DFT results

According to PET-OMat-S+D3(BJ) (machine-learned potential), wurtzite ZnS (P6_3mc) has a volume of the conventional unit cell (Z = 2) of 77.91 Å³ and a volume per atom of 19.48 Å³.
At the PW91 level, fcc Ir (Fm-3m) shows a volume of the conventional unit cell (4 atoms) of 57.98 Å³.
According to SevenNet-0 (machine-learned potential), BaZnGa2Ge (I-4m2) has a volume of the conventional unit cell (10 atoms) of 231.9 Å³.
At the r2SCAN+rVV10 level, AgTeO3 (P21/m) shows a volume of the conventional unit cell (20 atoms) of 271.0 Å³.
At the DFT (r2SCAN) level, Sn2SeS3 (C2) shows a volume of the conventional unit cell of 358.7 Å³, a number of formula units Z of 2 and a volume per atom of 29.89 Å³.
At the DFT (PBE) level, In3AlP4 (Amm2) shows a volume of the conventional unit cell of 398.8 Å³ and a number of atoms in the cell of 16.
At the DFT (r2SCAN) level, V5Rh6Zn (Immm) shows a volume of the conventional unit cell (24 atoms) of 323.3 Å³ and a volume per atom of 13.47 Å³.
According to r2SCAN+rVV10, SnSi4C3Ge2 (Imm2) has a volume of the conventional unit cell of 319.6 Å³ and a number of atoms in the cell of 20.